DFT results

r²SCAN gives N1 S3 Te4 Y8 (#166) a mean interband ε2 from 800 to 2500 nm of 23.
r²SCAN gives La2 Rh3 Si5 (#72) a mean interband ε2 from 800 to 2500 nm of 33.
r²SCAN predicts that Ag9 In2 Mg1 (#123) has a mean interband ε2 from 800 to 2500 nm of 25.
r²SCAN predicts that Pd3 Pt1 Zn1 (#15) has a mean interband ε2 from 800 to 2500 nm of 60.